formula, symmetry, system, functional, remark, surface energy [J/m2]
tetragonal AgDySe2, #109, "(100) facet, top layer AgDySe2, then AgDySe2", DFT-r2SCAN, -, 0.40
hexagonal Ta7BiO19, #188, (10-10) facet, DFT-r2SCAN, -, 1.13
tetragonal NbHfAlO6, #102, "(100) facet, 9.3 Å film", HISS+SOC, doubtful: it includes the strain energy of another functional's geometry, 1.30
tetragonal ZnBaAsF, #129, "(101) facet, top layer As, then ZnF", DFT-r2SCAN, -, 0.59
tetragonal Sn2RbBr5, #140, "(102) facet, top layer Sn, then Br", r²SCAN+rVV10, -, 0.20
monoclinic Zr5ZnCe2N10, #8, (11-1) facet, DFT-r2SCAN, -, 1.56
Mn2NiAl3, P4/mmm, "(110) surface, 5.9 Å film", WC, doubtful: it includes the strain energy of another functional's geometry, 2.17
trigonal SnAlSrH, #156, (01-11) facet, r²SCAN+rVV10, may be polar, 1.00
orthorhombic Ir6VTi5, #71, (112) facet, DFT-r2SCAN, -, 2.51
orthorhombic BeMn2B, #38, (010) facet, DFT-r2SCAN, -, 2.36
hexagonal In3NiLa3Ge2, #189, "(10-10) facet, 19.4 Å film", DFT-PBEsol, -, 0.95
orthorhombic Cu2B2Se3S, #31, (120) facet, DFT-r2SCAN, -, 0.32
SnGe4Si, P42/n, (110) surface, r²SCAN+rVV10, -, 1.01
orthorhombic Zr4BN, #74, (211) facet, DFT-r2SCAN, -, 2.02
monoclinic Fe2Mn5, #15, "(001) facet, 12.5 Å film", DFT-PBEsol, doubtful, 3.66
monoclinic Nd5CSe4, #12, (10-1) facet, DFT-r2SCAN, -, 0.62
CuInHfS4, P4122, (110) surface, r²SCAN+rVV10, -, 0.65
cubic MoKCs2F6, #225, "(111) facet, top layer a half-occupied layer of K, then Cs", r²SCAN+U, -, 0.38
orthorhombic ZnK2O2, #72, (101) facet, r²SCAN+rVV10, -, 0.61
orthorhombic Zn3Ir3Mg2, #38, "(010) facet, 17.8 Å film", r²SCAN+SOC, doubtful: it includes the strain energy of another functional's geometry, 1.57
hexagonal ZrP, -, (10-11) facet, DFT-r2SCAN, -, 1.59
Gd2Ir3Zn, R-3m, (10-17) surface, DFT-r2SCAN, -, 1.72
tetragonal Co2YB2, #139, "(001) facet, no spin", DFT-r2SCAN, -, 2.02
cubic K3SbS3, #198, (201) facet, r²SCAN+rVV10, -, 0.37
tetragonal NiBF5, #85, (111) facet, r²SCAN+U+rVV10, -, 0.67
Ba2Bi3, Immm, (130) surface, r²SCAN+rVV10, -, 0.55
Zr2CoSi2, C2/m, "(010) surface, 7.7 Å film", DFT-PBEsol, -, 2.64
rhombohedral Pb3As2O8, #166, (11-20) facet, DFT-r2SCAN, perhaps lowered by a distortion, 0.32
cubic V3Te, #223, (110) facet, DFT-r2SCAN, -, 1.73
monoclinic IrMnBr6, #5, (001) facet, DFT-r2SCAN, -, 0.03
rhombohedral HgNaF3, #161, "(11-20) facet, 5.9 Å film", r²SCAN+D3(BJ)-ATM, -, 0.39
wurtzite BP, -, "(10-10) facet, 8.3 Å film", DFT-r2SCAN, -, 1.59